Calculated properties

With HSE06 + spin-orbit coupling, we obtain for SbSiSe₃ in R-3, #148 a undoped Seebeck coefficient with scattering by density of states (600 K) of -704 μV/K and a undoped Seebeck coefficient with scattering by density of states (900 K) of -447 μV/K.